Simulation summary

ZrCu<sub>2</sub>GeO<sub>6</sub> (C2/c) was studied in r²SCAN, where its total magnetic moment equals 0.00 μB/formula unit.
Ag<sub>4</sub>Y<sub>3</sub>Ge<sub>4</sub> (Immm) was studied in r²SCAN+rVV10, where its magnetic moment per formula unit equals 0.00 μB.